formula; symmetry; theory; result
W2GeSn3; Cm, No. 8; PET-MAD-S 1.6 (machine-learned potential); "volume of the unit cell 219.0 Å³; number of formula units Z 2; volume per atom 18.25 Å³"
ordered CdS0.5Se0.5; Pmmn, No. 59; HSE06 hybrid DFT; "volume of the unit cell 173.2 Å³; number of atoms in the cell 8"
palladium chloride; C2/m, No. 12; r2SCAN+rVV10; volume of the unit cell (Z = 2) 135.7 Å³
Al3PAs2; Imm2; GFN1-xTB (tight binding); "volume of the unit cell (Z = 2) 258.0 Å³; volume per atom 21.50 Å³"
CsI; Fm-3m; GGA-PBE; "volume of the unit cell (Z = 4) 485.7 Å³; volume per atom 60.71 Å³"
TiIrO4; Cmmm, No. 65; GGA-PBEsol; "volume of the unit cell 126.9 Å³; number of atoms in the cell 12"
Pt2TeBr2; I-4m2, No. 119; r2SCAN+D4; "volume of the unit cell 268.0 Å³; number of atoms in the cell 10"
potassium fluoride; Fm-3m, No. 225; r2SCAN meta-GGA; "volume of the unit cell 150.3 Å³; number of formula units Z 4"
rock-salt scandium antimonide; -; vdW-DF2; volume of the unit cell (8 atoms) 221.4 Å³
luzonite-type InGa3As4; -; HSEsol; "volume of the unit cell 188.6 Å³; number of formula units Z 1"
Ac2Th2O6Te; I4/mmm, No. 139; r2SCAN meta-GGA; volume of the unit cell (22 atoms) 415.4 Å³
Sn3Si; Cm, No. 8; SevenNet-l3i5 (machine-learned potential); "volume of the unit cell 254.1 Å³; number of formula units Z 2"